Calculated properties

CaCd on an a-HfO2 substrate; r2SCAN (remark: a learned potential made the glass); work function of the separated electrode 2.81 eV; W_sep (unrelaxed) 2.58 J/m^2
Pb-ended lead titanate (100)/titanium aluminide (101) interface; r2SCAN+rVV10 (remark: this method failed its lab check); ideal work of separation (W_sep) 1.04 J/m^2; work of adhesion (limited to the metal's work of cohesion) 1.04 J/m^2; wetting angle θ 119 deg
Na2GeN2 (space group C2/m); PBEsol; conduction-band effective mass 0.28 m₀
zincblende zinc oxide, substitutional Cd on the Zn site, 1/16 substitution; r2SCAN+rVV10; substitutional energy 1.11 eV
CsLi2CeCl6 (space group R-3); r2SCAN+U; electron DOS mass mde 27 m₀; effective density of states for electrons at T = 300 K 3.6e+21 cm⁻³; separation between the lowest conduction band and the next one of the same spin 0.00 eV; energy separation to the opposite-spin conduction band minimum 0.82 eV; hole density-of-states effective mass 24 m₀; effective density of states in the valence band at 300 K 2.9e+21 cm⁻³
MgCd3STe3 (space group R3m, rhombohedral); r2SCAN; formation energy -0.72 eV/atom
InCu2Ba5 (space group I4/mcm, tetragonal); r2SCAN; reflectance at 450 nm 43 %; reflectance at 550 nm 57 %; reflectance at 633 nm 56 %; reflectance at 650 nm 56 %
CsCeCoS3 (space group Cmcm); r2SCAN+rVV10; plasma energy 0.60 eV; Fermi-surface rms average of vF 1.04 ×10⁵ m/s; λ × ρ0 147 ×10⁻¹⁶ Ω m²; smallest intraband plasma frequency 0.07 eV; maximum plasma frequency 0.97 eV; ρλ along the most favorable axis 55.9 ×10⁻¹⁶ Ω m²
Ce2BaSi2S8 (space group Cc, monoclinic); r2SCAN+rVV10 shifted to the HSE06 gap; refractive index for 589 nm light polarised parallel to the b-axis 2.10; refractive index at 589 nm for light polarized at 9° to a 2.10; n(589 nm) nearly ⊥ ab 2.15
Al3In2AsP4 (space group R3m, rhombohedral); PET-OMAD-S (machine-learned potential); lowest ω_opt(Γ) (< 0 if imaginary) 39.70 cm^-1
GaRuNb (space group P-62m, hexagonal); r2SCAN; absolute value of the nuclear quadrupole coupling constant of gallium 28.5 MHz; highest nuclear quadrupole resonance frequency of gallium 14.3 MHz
C5H16Cl2O9P2Zn (space group P-1); HSE06; theoretical direct gap Eg^dir 6.30 eV; theoretical Eg (with SOC) 6.26 eV
Tl2SiSe3 (space group P-1, triclinic); r2SCAN + SOC; intrinsic conductivity per unit relaxation time (σ/τ) at T = 900 K 0.00042 ×10¹⁸ per Ω m s
CaSe2O6 (space group P21/c); r2SCAN; Se 4p electron count per atom (filled states) 1.8; VBM-referenced center of mass of the occupied Se 4p partial DOS -4.85 eV; O 2p electron count per atom (filled states) 4.9; VBM-referenced center of mass of the occupied O 2p partial DOS -2.26 eV
SrCaMgP2 (space group Cmc21), electrons; r2SCAN + SOC; absolute Seebeck coefficient S(T = 600 K) at doping level N = 1e+18 cm⁻³ -494 μV K⁻¹; absolute Seebeck coefficient S(T = 600 K) at doping level N = 1e+19 cm⁻³ -298 μV K⁻¹; absolute Seebeck coefficient S(T = 600 K) at doping level N = 1e+20 cm⁻³ -127 μV K⁻¹; absolute Seebeck coefficient S(T = 600 K) at doping level N = 1e+21 cm⁻³ -54 μV K⁻¹
MnNbHf (space group I4mm, tetragonal); r2SCAN; principal component of the electric field gradient at the hafnium site -2.27 ×10²¹ V/m²; EFG asymmetry (Hf) 0.00; absolute value of the nuclear quadrupole coupling constant of hafnium 185 MHz; highest nuclear quadrupole resonance frequency of hafnium 39.7 MHz; principal component of the electric field gradient at the niobium site 4.68 ×10²¹ V/m²; EFG asymmetry (Nb) 0.00